First-principles data

r²SCAN predicts that Sr₂AuNpS₅ (space group Cmc2₁, no. 36) has a band centre from the Fermi level (filled shells, S 3p) of -2.29 eV. r2SCAN+rVV10 predicts that K₃Sc₃CrTe₈ (space group R3̄m, no. 166) has a band centre from the Fermi level (filled shells, Te 5s) of -10.37 eV, an electrons per atom (filled shells, Te 5p) of 4.7 and a band centre from the Fermi level (filled shells, Te 5p) of -1.93 eV. r2SCAN+rVV10 predicts that Sn₅Te₆ (space group R3̄m, no. 166) has a band centre from the Fermi level (filled shells, Te 5p) of -2.79 eV. r²SCAN gives Ag₂GaSnS₄ (space group I4̄, no. 82) a band centre from the Fermi level (filled shells, Sn 5s) of -6.95 eV, an electrons per atom (filled shells, Sn 5p) of 1.7, an electrons per atom (filled shells, S 3p) of 4.7 and a band centre from the Fermi level (filled shells, S 3p) of -4.01 eV. r²SCAN gives Li₄MnU₃Se₈ (space group R3̄m, no. 166) a band centre from the Fermi level (filled shells, Se 4p) of -3.41 eV. r2SCAN+rVV10 predicts that AgSn2Te4 (space group R-3m) has a band centre from the Fermi level (filled shells, Te 5s) of -11.11 eV, an electrons per atom (filled shells, Te 5p) of 4.3 and a band centre from the Fermi level (filled shells, Te 5p) of -2.62 eV. r²SCAN predicts that CuGe₂As₃ (space group Imm2, no. 44) has a band centre from the Fermi level (filled shells, As 4s) of -11.81 eV, an electrons per atom (filled shells, As 4p) of 3.6 and a band centre from the Fermi level (filled shells, As 4p) of -4.07 eV. r2SCAN+rVV10 gives HfTi₄Te₈ (space group C2, no. 5) a band centre from the Fermi level (filled shells, Te 5p) of -3.26 eV.